DFT results

SevenNet-0 (machine-learned potential) gives Ga4NiMn7V4 (P-43m, cubic) a unit cell volume of 195.7 Å³ and a number of formula units Z of 1. r2SCAN+U gives Co2Ag3F7 (C2/m, monoclinic) a unit cell volume of 300.7 Å³ and a number of atoms in the cell of 24.